First-principles data

[DFT-r2SCAN] TiMnPt (P4/nmm): maximum magnetic moment on an individual atom = 3.90 μB, net magnetization = 0.00 T, modulus of the electron spin polarization P(EF) = 0.0 %, E(lowest non-FM order) − E(FM) = -308.9 meV per magnetic atom
[DFT-PBE] Rb2NiPdF6 (Fm-3m): maximum magnetic moment on an individual atom = 1.41 μB, net magnetization = 0.00 T